Calculated properties

When BaPdAu2 (space group R-3m, #166) is calculated with r2SCAN+SOC, the cell volume V (hexagonal axes, 12 atoms) is 306.5 Å³.
When cubic Sr2Si (space group Fm-3m) is calculated with vdW-DF-cx, the volume of the conventional unit cell (Z = 4) is 432.2 Å³ and the volume per atom is 36.02 Å³.
When Sc3Au2Zn2Sn2 (space group Cm, #8) is calculated with r2SCAN+SOC, the cell volume is 353.0 Å³ and the number of atoms in the cell is 18.
We ran r2SCAN on BiAs3O6 (space group P-1, #2) and found that its volume of the conventional unit cell is 323.4 Å³ and its number of formula units Z is 2.
We ran r2SCAN on SrLi2Al3 (space group P6/mmm, #191) and found that its unit-cell volume (Z = 1) is 122.8 Å³.
When NaInCl4 (space group P2/c) is calculated with r2SCAN+rVV10, the cell volume (12 atoms) is 296.9 Å³.
When Ca4Ta6O19 (space group I23) is calculated with r2SCAN, the cell volume (58 atoms) is 793.4 Å³ and the volume per atom is 13.68 Å³.
We ran r2SCAN+rVV10 on Ga4Al5Sb9 (space group P3m1, #156) and found that its cell volume is 519.5 Å³ and its number of formula units Z is 1.
We ran PBE on stannite Cu2ZnGeSe4 and found that its unit-cell volume is 362.2 Å³, its number of formula units Z is 2 and its volume per atom is 22.64 Å³.
When BeCu2BrCl3 (space group Cm, #8) is calculated with r2SCAN, the unit cell volume (Z = 2) is 294.1 Å³.
When La2NiRh3As4 (space group P-4m2) is calculated with r2SCAN, the unit cell volume (Z = 1) is 183.9 Å³.
When MgPd3HgIn (space group P4mm, #99) is calculated with r2SCAN, the cell volume V (6 atoms) is 101.6 Å³.